Calculated properties

According to r²SCAN+SOC, electrons in Ba5PtSe4 (space group I4/mmm) has a Seebeck coefficient at 600 K (doping 1e+18 per cm³) of -530 μV/K, a Seebeck coefficient at 600 K (doping 1e+19 per cm³) of -332 μV/K and a Seebeck coefficient at 600 K (doping 1e+20 per cm³) of -137 μV/K. According to HSE06+SOC, conduction electrons in Te$_{3}$SeO$_{8}$ (space group P$\bar{1}$, triclinic) has a Seebeck coefficient at 600 K (doping 1e+18 per cm³) of -671 μV/K, a Seebeck coefficient at 600 K (doping 1e+19 per cm³) of -473 μV/K, a Seebeck coefficient at 600 K (doping 1e+20 per cm³) of -279 μV/K and a Seebeck coefficient at 600 K (doping 1e+21 per cm³) of -113 μV/K. At the r²SCAN+SOC level, holes in anorthite (CaAl2Si2O8) (space group P-1) (remark: The holes are so heavy that they may hop rather than move in bands, which the calculation assumes) shows a Seebeck coefficient at 600 K (doping 1e+18 per cm³) of 805 μV/K, a Seebeck coefficient at 600 K (doping 1e+19 per cm³) of 606 μV/K, a Seebeck coefficient at 600 K (doping 1e+20 per cm³) of 408 μV/K and a Seebeck coefficient at 600 K (doping 1e+21 per cm³) of 212 μV/K. At the HSE06+SOC level, conduction electrons in YSiF$_{7}$ (space group P2$_{1}$, monoclinic) (remark: The electrons are so heavy that they may hop rather than move in bands, which the calculation assumes) shows a Seebeck coefficient at 600 K (doping 1e+18 per cm³) of -776 μV/K, a Seebeck coefficient at 600 K (doping 1e+19 per cm³) of -577 μV/K, a Seebeck coefficient at 600 K (doping 1e+20 per cm³) of -379 μV/K and a Seebeck coefficient at 600 K (doping 1e+21 per cm³) of -180 μV/K. According to HSE06+SOC, electrons in rock-salt SnS (space group Fm-3m) has a Seebeck coefficient at 600 K (doping 1e+18 per cm³) of -33 μV/K, a Seebeck coefficient at 600 K (doping 1e+19 per cm³) of -102 μV/K, a Seebeck coefficient at 600 K (doping 1e+20 per cm³) of -133 μV/K and a Seebeck coefficient at 600 K (doping 1e+21 per cm³) of -49 μV/K. At the r²SCAN+SOC level, holes in SrSbF$_{5}$ (space group Pbcm, orthorhombic) shows a Seebeck coefficient at 600 K (doping 1e+18 per cm³) of 742 μV/K, a Seebeck coefficient at 600 K (doping 1e+19 per cm³) of 544 μV/K, a Seebeck coefficient at 600 K (doping 1e+20 per cm³) of 347 μV/K and a Seebeck coefficient at 600 K (doping 1e+21 per cm³) of 162 μV/K. According to r²SCAN+SOC, holes in InAsSe3 (space group C2/m) (remark: The undoped crystal's own electrons and holes change the coefficient by 10 μV/K or more up to 10¹⁹ per cm³ at 600 K and up to 10²⁰ at 900 K, and the second set's often at heavier doping and lower temperature too. Those values, of which some even have their sign reversed, hang on the gap, and on giving electrons and holes the same relaxation time. r2SCAN usually makes a gap too narrow. HSE06 gives these bands a gap of 0.87 eV) has a Seebeck coefficient at 600 K (doping 1e+19 per cm³) of 383 μV/K and a Seebeck coefficient at 600 K (doping 1e+20 per cm³) of 250 μV/K. According to r²SCAN+SOC, holes in SnGe$_{4}$Te$_{4}$Se (space group R3m, rhombohedral) (remark: The undoped crystal's own electrons and holes change the coefficient by 10 μV/K or more up to 10¹⁸ per cm³ at 600 K and up to 10¹⁹ at 900 K, and the second set's often at heavier doping and lower temperature too. Those values hang on the gap, and on giving electrons and holes the same relaxation time. r2SCAN usually makes a gap too narrow. HSE06 gives these bands a gap of 0.61 eV) has a Seebeck coefficient at 600 K (doping 1e+18 per cm³) of 363 μV/K, a Seebeck coefficient at 600 K (doping 1e+19 per cm³) of 379 μV/K, a Seebeck coefficient at 600 K (doping 1e+20 per cm³) of 196 μV/K and a Seebeck coefficient at 600 K (doping 1e+21 per cm³) of 60 μV/K. According to r²SCAN+SOC, holes in SrHfO$_{3}$ (space group Cmcm, orthorhombic) has a Seebeck coefficient at 600 K (doping 1e+18 per cm³) of 822 μV/K, a Seebeck coefficient at 600 K (doping 1e+19 per cm³) of 624 μV/K, a Seebeck coefficient at 600 K (doping 1e+20 per cm³) of 427 μV/K and a Seebeck coefficient at 600 K (doping 1e+21 per cm³) of 238 μV/K. According to r²SCAN+SOC, holes in Ag$_{2}$GaBSe$_{4}$ (space group I$\bar{4}$, tetragonal) has a Seebeck coefficient at 600 K (doping 1e+18 per cm³) of 732 μV/K, a Seebeck coefficient at 600 K (doping 1e+19 per cm³) of 534 μV/K, a Seebeck coefficient at 600 K (doping 1e+20 per cm³) of 339 μV/K and a Seebeck coefficient at 600 K (doping 1e+21 per cm³) of 158 μV/K. At the r²SCAN+SOC level, electrons in Cd2Ta2O7 (space group Fd-3m) shows a Seebeck coefficient at 600 K (doping 1e+18 per cm³) of -448 μV/K, a Seebeck coefficient at 600 K (doping 1e+19 per cm³) of -255 μV/K and a Seebeck coefficient at 600 K (doping 1e+20 per cm³) of -95 μV/K. At the HSE06+SOC level, holes in chalcopyrite CuAlSe$_{2}$ (space group I$\bar{4}$2d, tetragonal) shows a Seebeck coefficient at 600 K (doping 1e+18 per cm³) of 642 μV/K, a Seebeck coefficient at 600 K (doping 1e+19 per cm³) of 446 μV/K, a Seebeck coefficient at 600 K (doping 1e+20 per cm³) of 264 μV/K and a Seebeck coefficient at 600 K (doping 1e+21 per cm³) of 128 μV/K. At the HSE06+SOC level, conduction electrons in SrYAgSe$_{3}$ (space group Cmcm, orthorhombic) shows a Seebeck coefficient at 600 K (doping 1e+18 per cm³) of -552 μV/K, a Seebeck coefficient at 600 K (doping 1e+19 per cm³) of -356 μV/K, a Seebeck coefficient at 600 K (doping 1e+20 per cm³) of -174 μV/K and a Seebeck coefficient at 600 K (doping 1e+21 per cm³) of -55 μV/K. At the r²SCAN+SOC level, holes in NaCa$_{4}$(BO$_{3}$)$_{3}$ (space group Ama2, orthorhombic) (remark: The holes are so heavy that they may hop rather than move in bands, which the calculation assumes) shows a Seebeck coefficient at 600 K (doping 1e+18 per cm³) of 768 μV/K, a Seebeck coefficient at 600 K (doping 1e+19 per cm³) of 569 μV/K, a Seebeck coefficient at 600 K (doping 1e+20 per cm³) of 370 μV/K and a Seebeck coefficient at 600 K (doping 1e+21 per cm³) of 166 μV/K. At the r²SCAN+SOC level, conduction electrons in Y$_{4}$Te$_{3}$Se$_{4}$ (space group C2/m, monoclinic) shows a Seebeck coefficient at 600 K (doping 1e+18 per cm³) of -698 μV/K, a Seebeck coefficient at 600 K (doping 1e+19 per cm³) of -500 μV/K, a Seebeck coefficient at 600 K (doping 1e+20 per cm³) of -305 μV/K and a Seebeck coefficient at 600 K (doping 1e+21 per cm³) of -112 μV/K. According to r²SCAN+SOC, electrons in BaHfOS2 (space group P4/mmm) has a Seebeck coefficient at 600 K (doping 1e+18 per cm³) of -486 μV/K, a Seebeck coefficient at 600 K (doping 1e+19 per cm³) of -291 μV/K and a Seebeck coefficient at 600 K (doping 1e+20 per cm³) of -121 μV/K. At the r²SCAN+SOC level, holes in In$_{2}$Te$_{5}$(I) (remark: The undoped crystal's own electrons and holes change the coefficient by 10 μV/K or more up to 10¹⁸ per cm³ at 900 K, and the second set's often at heavier doping and lower temperature too. Those values hang on the gap, and on giving electrons and holes the same relaxation time. r2SCAN usually makes a gap too narrow. HSE06 gives these bands a gap of 1.22 eV) shows a Seebeck coefficient at 600 K (doping 1e+18 per cm³) of 661 μV/K, a Seebeck coefficient at 600 K (doping 1e+19 per cm³) of 463 μV/K, a Seebeck coefficient at 600 K (doping 1e+20 per cm³) of 267 μV/K and a Seebeck coefficient at 600 K (doping 1e+21 per cm³) of 87 μV/K. According to r²SCAN+SOC, conduction electrons in Mg$_{5}$CdO$_{6}$ (space group C2/m, monoclinic) has a Seebeck coefficient at 600 K (doping 1e+18 per cm³) of -446 μV/K, a Seebeck coefficient at 600 K (doping 1e+19 per cm³) of -252 μV/K and a Seebeck coefficient at 600 K (doping 1e+20 per cm³) of -93 μV/K. At the HSE06+SOC level, conduction electrons in GaGeS (space group R$\bar{3}$m, rhombohedral) shows a Seebeck coefficient at 600 K (doping 1e+18 per cm³) of -364 μV/K, a Seebeck coefficient at 600 K (doping 1e+19 per cm³) of -181 μV/K and a Seebeck coefficient at 600 K (doping 1e+20 per cm³) of -71 μV/K. According to HSE06+SOC, holes in H-LaBO3 (space group P21/m) has a Seebeck coefficient at 600 K (doping 1e+18 per cm³) of 660 μV/K, a Seebeck coefficient at 600 K (doping 1e+19 per cm³) of 462 μV/K, a Seebeck coefficient at 600 K (doping 1e+20 per cm³) of 268 μV/K and a Seebeck coefficient at 600 K (doping 1e+21 per cm³) of 104 μV/K. According to HSE06+SOC, holes in K$_{3}$(CO$_{3}$)F (space group R$\bar{3}$c, rhombohedral) (remark: The holes are so heavy that they may hop rather than move in bands, which the calculation assumes) has a Seebeck coefficient at 600 K (doping 1e+18 per cm³) of 772 μV/K, a Seebeck coefficient at 600 K (doping 1e+19 per cm³) of 574 μV/K, a Seebeck coefficient at 600 K (doping 1e+20 per cm³) of 375 μV/K and a Seebeck coefficient at 600 K (doping 1e+21 per cm³) of 175 μV/K. At the r²SCAN+SOC level, conduction electrons in Ag$_{2}$MgSnSe$_{4}$ (space group I$\bar{4}$, tetragonal) (remark: The undoped crystal's own electrons and holes change the coefficient by 10 μV/K or more up to 10¹⁸ per cm³ at 900 K, and the second set's often at heavier doping and lower temperature too. Those values hang on the gap, and on giving electrons and holes the same relaxation time. r2SCAN usually makes a gap too narrow. HSE06 gives these bands a gap of 1.27 eV) shows a Seebeck coefficient at 600 K (doping 1e+18 per cm³) of -326 μV/K, a Seebeck coefficient at 600 K (doping 1e+19 per cm³) of -151 μV/K and a Seebeck coefficient at 600 K (doping 1e+20 per cm³) of -54 μV/K. At the HSE06+SOC level, holes in HfTiO$_{4}$ (space group P2/c, monoclinic) shows a Seebeck coefficient at 600 K (doping 1e+18 per cm³) of 790 μV/K, a Seebeck coefficient at 600 K (doping 1e+19 per cm³) of 592 μV/K, a Seebeck coefficient at 600 K (doping 1e+20 per cm³) of 396 μV/K and a Seebeck coefficient at 600 K (doping 1e+21 per cm³) of 218 μV/K. According to r²SCAN+SOC, conduction electrons in SrZnTeO$_{5}$ (space group C2/c, monoclinic) has a Seebeck coefficient at 600 K (doping 1e+18 per cm³) of -455 μV/K, a Seebeck coefficient at 600 K (doping 1e+19 per cm³) of -261 μV/K and a Seebeck coefficient at 600 K (doping 1e+20 per cm³) of -99 μV/K.